Calculated properties

Sr<sub>5</sub>GeBi<sub>2</sub> (space group Pnma, #62) was studied in r2SCAN+rVV10 shifted to the HSE06 gap, where its calculated onset–gap separation (E<sub>onset</sub> − E<sub>gap</sub>) equals 0.28 eV, its direct-transition absorption onset at α = 10 × 10⁴ cm⁻¹ equals 1.40 eV, its coefficient of direct absorption for 589 nm light equals 35 per μm and its ideal solar cell efficiency for a 0.5 μm thick absorber with direct absorption only equals 16.0 %.